r2SCAN+U gives AlMnCdF₇ (No. 11) a bulk modulus of 55 GPa. r2SCAN gives Ga₁₄Cu₆Ni₁₂Sc₆Ge (No. 200) a bulk modulus of 138 GPa. PET-MAD-S 1.6+D3(BJ) (machine-learned potential) predicts that RbKBr₂F₂ (No. 65) (m/n superlattice, m = 1, n = 1) has a bulk modulus of 25 GPa. r2SCAN predicts that Ir₅TaTi₄ (No. 123) has a bulk modulus of 256 GPa. MACE-MPA-0+D3(BJ) (machine-learned potential) gives Be₂TeS (No. 10) a bulk modulus of 35 GPa. r2SCAN+rVV10 gives HoRbS₂ (No. 166) a bulk modulus of 50 GPa. r2SCAN predicts that Ru₆UTm₅ (No. 71) has a bulk modulus of 140 GPa. r2SCAN+U predicts that Cu₃Lu₅O₁₂ (No. 199) has a bulk modulus of 127 GPa.